Q: What does r2SCAN+U give for F₆MgSrV (P3̄1c, No. 163)?
A: The vibrational free energy (50 K) is 50 meV/atom, the vibrational free energy (100 K) is 48 meV/atom, the vibrational free energy (200 K) is 36 meV/atom, the vibrational free energy (298 K) is 15 meV/atom, the vibrational free energy (600 K) is -88 meV/atom and the vibrational free energy (1000 K) is -282 meV/atom.

Q: What does MACE-MPA-0 (machine-learned potential) give for CuHg₂InTe₄ (Cm, No. 8) (+1.2% equibiaxial strain in (010)) (remark: without LO-TO splitting)?
A: The highest zone-center phonon frequency is 149 cm-1.